Calculated properties

crystal; space group; theory; CIELAB lightness; a* value; yellowness (b*); C*ab
NdNi2Ge2; I4/mmm; r2SCAN; 68; 0.00; -3; 3
AlBaCaPd; R3m, no. 160; r2SCAN+rVV10; 84; 1; 8; 8
B5Ca2; C2/c, no. 15; r2SCAN; 67; -2; 3; 4
Cu2EuGa3; P6/mmm, no. 191; r2SCAN; 84; 0.00; 8; 8
V6WMo5; Immm; r2SCAN; 81; -2; 2; 3
Cu2Pt4Rh3; C2/m, no. 12; r2SCAN; 89; 0.00; 3; 3
CaLa3Sb4; Pm-3m, no. 221; r2SCAN+rVV10; 61; 2; -5; 6
Sr2Au3ZnSn4; P-4m2; r2SCAN; 77; -1; 2; 2
Se2SnZr; R-3m, no. 166; r2SCAN+rVV10; 76; -5; 6; 8
AgIn6Sn; P-1, no. 2; r2SCAN; 92; 1; 0.00; 1
La3N6V2; I4/mmm, no. 139; r2SCAN; 66; 2; -3; 4
As2LaNi; I-4m2, no. 119; r2SCAN; 74; -5; 7; 8